Calculations on Rh$_{2}$Ni$_{6}$Cr$_{3}$ (space group P$\bar{1}$, no. 2) with r²SCAN yield an E$_{hull}$ of 71 meV per atom, a cohesive energy of 4.46 eV/atom, an electronic density of states at the Fermi level N(E$_{F}$) of 1.04 per eV per atom, a bare Sommerfeld coefficient of 27.0 mJ/(mol K²) and a crystallographic density D$_{x}$ of 9.17 g/cm^3.

With r²SCAN, we obtain for KUO3I (space group P21/m) a constant-volume heat capacity at 50 K of 50.4 J/(mol K), a constant-volume heat capacity at 100 K of 83.4 J/(mol K), a constant-volume heat capacity at 200 K of 113.4 J/(mol K), a constant-volume heat capacity at 298 K of 127.2 J/(mol K), a constant-volume heat capacity at 600 K of 142.2 J/(mol K) and a constant-volume heat capacity at 1000 K of 147.0 J/(mol K).

With PBEsol+DMFT, we obtain for CoSc$_{2}$Mg (110) (space group P4/mmm, no. 123) (4.4 Å film) an electronic specific heat coefficient C$_{el}$/T of 14.908 mJ/(mol K²).

With r²SCAN, we obtain for InPd$_{2}$Se$_{3}$ (space group P$\bar{3}$m1, no. 164) an E$_{hull}$ of 54 meV per atom, a cohesive energy of 3.49 eV/atom, an electronic density of states at the Fermi level N(E$_{F}$) of 0.39 per eV per atom, a bare Sommerfeld coefficient of 5.52 mJ/(mol K²) and a crystallographic density D$_{x}$ of 7.38 g/cm^3.

Calculations on Rh$_{6}$CoMo$_{5}$ (space group Immm, no. 71) with r²SCAN yield an E$_{hull}$ of 60 meV per atom, a cohesive energy of 5.59 eV/atom, an electronic density of states at the Fermi level N(E$_{F}$) of 0.64 per eV per atom, a bare Sommerfeld coefficient of 18.0 mJ/(mol K²) and a crystallographic density D$_{x}$ of 11.28 g/cm^3.

With r²SCAN, we obtain for Ga$_{3}$Zn$_{4}$AgBa$_{2}$ (space group P$\bar{4}$m2, no. 115) an E$_{hull}$ of 41 meV per atom, a cohesive energy of 2.47 eV/atom, an electronic density of states at the Fermi level N(E$_{F}$) of 0.38 per eV per atom, a bare Sommerfeld coefficient of 8.9 mJ/(mol K²) and a crystallographic density D$_{x}$ of 6.38 g/cm^3.

With PBEsol+DMFT, we obtain for ZnNi$_{2}$IrSc$_{4}$ (space group R$\bar{3}$m, no. 166) (-0.5% uniaxial strain along [1-100]) an electronic specific heat coefficient C$_{el}$/T of 14.048 mJ/(mol K²).

With r²SCAN, we obtain for AlCe$_{3}$C (space group Pm$\bar{3}$m, no. 221) a phonon contribution to the entropy (T = 50 K) of 30.0 J/(mol K), a phonon contribution to the entropy (T = 100 K) of 78.0 J/(mol K), a phonon contribution to the entropy (T = 200 K) of 147.0 J/(mol K), a phonon contribution to the entropy (T = 298 K) of 193.0 J/(mol K), a phonon contribution to the entropy (T = 600 K) of 277.5 J/(mol K) and a phonon contribution to the entropy (T = 1000 K) of 340.5 J/(mol K).

Calculations on Sn$_{4}$CuCo (11$\bar{2}$0) (space group R$\bar{3}$m, no. 166) (4.4 Å film) with PBEsol+DMFT yield an electronic specific heat coefficient C$_{el}$/T of 13.542 mJ/(mol K²).

Calculations on Zr$_{2}$CrBa$_{3}$O$_{9}$ (space group C2/m, no. 12) with r²SCAN+U yield a constant-volume heat capacity at 50 K of 56 J/(mol K), a constant-volume heat capacity at 100 K of 146 J/(mol K), a constant-volume heat capacity at 200 K of 256 J/(mol K), a constant-volume heat capacity at 298 K of 308 J/(mol K), a constant-volume heat capacity at 600 K of 354 J/(mol K) and a constant-volume heat capacity at 1000 K of 366 J/(mol K).

With r²SCAN, we obtain for Ir$_{3}$W$_{2}$V (space group Pmmm, no. 47) an E$_{hull}$ of 25 meV per atom, a cohesive energy of 7.37 eV/atom, an electronic density of states at the Fermi level N(E$_{F}$) of 0.57 per eV per atom, a bare Sommerfeld coefficient of 8.04 mJ/(mol K²), a crystallographic density D$_{x}$ of 18.99 g/cm^3 and a SOC-corrected formation energy of -0.369 eV/atom.

With r²SCAN, we obtain for AlGaSr$_{3}$Ge$_{2}$ (space group Imm2, no. 44) an E$_{hull}$ of 0.0 meV per atom, a cohesive energy of 3.45 eV/atom, an electronic density of states at the Fermi level N(E$_{F}$) of 0.26 per eV per atom, a bare Sommerfeld coefficient of 4.34 mJ/(mol K²) and a crystallographic density D$_{x}$ of 4.30 g/cm^3.

Calculations on Ni$_{4}$LaSrSi$_{2}$ (space group P$\bar{6}$m2, no. 187) with r²SCAN yield an E$_{hull}$ of 15 meV per atom, a cohesive energy of 4.78 eV/atom, an electronic density of states at the Fermi level N(E$_{F}$) of 0.59 per eV per atom, a bare Sommerfeld coefficient of 11.04 mJ/(mol K²) and a crystallographic density D$_{x}$ of 6.01 g/cm^3.

With r²SCAN, we obtain for Sc4FeAg (space group C2/c) an E$_{hull}$ of 69 meV per atom, a cohesive energy of 4.01 eV/atom, an electronic density of states at the Fermi level N(E$_{F}$) of 0.83 per eV per atom, a bare Sommerfeld coefficient of 11.70 mJ/(mol K²) and a crystallographic density D$_{x}$ of 4.54 g/cm^3.

With r²SCAN+rVV10, we obtain for ZnAuBa$_{4}$ (space group P4/mmm, no. 123) an E$_{hull}$ of 2 meV per atom, a cohesive energy of 2.73 eV/atom, an electronic density of states at the Fermi level N(E$_{F}$) of 0.93 per eV per atom, a bare Sommerfeld coefficient of 13.20 mJ/(mol K²), a crystallographic density D$_{x}$ of 5.39 g/cm^3 and a SOC-corrected formation energy of -0.331 eV/atom.

Calculations on Fe$_{5}$CrTi$_{6}$N$_{2}$ (space group Imma, no. 74) with PBEsol+DMFT at 600 K with a fixed double counting yield a magnetic-ion contribution to the states at the poorer edge of the DMFT gap (0 if there is no gap or a wide band sets it) of 0.00 % and an electronic heat capacity coefficient by DMFT of 56 mJ/(mol K²).